## cubic ZnTe(110)/tetragonal CuInSe2(110)
r2SCAN+rVV10 results
remark: this method missed its lab check
conduction offset (film less substrate): 1.37 eV

## pyrite-type PtAs2(100)/cubic CdS(100)
r2SCAN+rVV10 with HSE06 band edges results
conduction offset (film less substrate): -0.683 eV